DFT results

InZn₄Sr₂Si₃ in P4̄m2 by r2SCAN => energy above hull 36 meV/atom, cohesive energy 2.93 eV/atom, states at Fermi level 0.22 per eV per atom, unenhanced Sommerfeld coefficient 5.1 mJ/(mol K²), density 5.25 g/cm³